{"formula": "P63/mmc La(0001) on P-3m1 CaMg2Bi2(0001)", "xc": "r²SCAN+rVV10", "remark": "this method failed a lab check: work of separation", "work of separation [J/m²]": 1.51}
{"formula": "W₂C(111) covered by W(110)", "xc": "r²SCAN+rVV10", "work of separation [J/m²]": 4.76, "work of adhesion (at most twice the metal's surface energy) [J/m²]": 4.76, "contact angle [degrees]": 77.5, "spacing [Å]": 1.63}
{"formula": "rhombohedral Sb₂TeSe₂(0001)/monoclinic HfZrO₄(001) [ferroelectric hafnia (100)]", "xc": "r²SCAN+rVV10", "work of separation [J/m²]": 0.33, "shortest distance across [Å]": 3.22, "interface dipole [eV]": -0.40}
{"formula": "hexagonal BeO(10-10)/orthorhombic GeS(100)", "xc": "r²SCAN+rVV10", "work of separation [J/m²]": 0.416, "shortest distance across [Å]": 2.85, "interface dipole [eV]": -0.525}
{"formula": "cubic C(100)/tetragonal ZrO₂(001)", "xc": "r²SCAN+rVV10", "work of separation [J/m²]": 2.91, "shortest distance across [Å]": 1.42, "interface dipole [eV]": 1.27}
{"formula": "SiO₂(101) (P4₁2₁2)/cubic Ar(111)", "xc": "r²SCAN+rVV10", "work of separation [J/m²]": 0.21, "shortest distance across [Å]": 2.29, "interface dipole [eV]": 0.83}
{"formula": "ε-GaSe(0001)/trigonal Tm₂O₂S(0001), fit 2", "xc": "r²SCAN+rVV10", "work of separation [J/m²]": 0.293, "shortest distance across [Å]": 3.24, "interface dipole [eV]": -0.0757}
{"formula": "orthorhombic CsS(010)/hexagonal WSe₂(0001), fit 2", "xc": "r²SCAN+rVV10", "work of separation [J/m²]": 0.267, "shortest distance across [Å]": 3.08, "interface dipole [eV]": -0.388}
{"formula": "β-Ta₂N(11-2-1)/TiSi₂(010) (Cmcm)", "xc": "r²SCAN+rVV10", "work of separation [J/m²]": 3.58, "shortest distance across [Å]": 2.48, "contact potential [eV]": 0.07}
{"formula": "orthorhombic NbB(010)/cubic GaAs(110)", "xc": "r²SCAN+rVV10", "remark": "this method failed a lab check: work of separation", "work of separation [J/m²]": 3.03}
{"formula": "hexagonal ZnS(10-10) [4H polytype]/orthorhombic Sr₃As₄(110)", "xc": "r²SCAN+rVV10", "work of separation [J/m²]": 0.67, "shortest distance across [Å]": 2.49, "interface dipole [eV]": 1.31}
{"formula": "β-gallia-structured Al₂O₃(100) covered by Ir(111)", "xc": "r²SCAN+rVV10", "remark": "this method failed a lab check: a work of adhesion's change between two substrates", "work of separation [J/m²]": 0.700, "work of adhesion (at most twice the metal's surface energy) [J/m²]": 0.703, "contact angle [degrees]": 139}
{"formula": "baddeleyite-structured HfO₂(111) covered by CuAu(101)", "xc": "r²SCAN+rVV10", "remark": "this method failed a lab check: a work of adhesion's change between two substrates", "work of separation [J/m²]": 0.87, "work of adhesion (at most twice the metal's surface energy) [J/m²]": 0.87, "contact angle [degrees]": 112}
{"formula": "tetragonal GeO₂(110)/pyrite-type RuSe₂(100)", "xc": "r²SCAN+rVV10", "work of separation [J/m²]": 1.28, "shortest distance across [Å]": 2.36, "interface dipole [eV]": 1.68}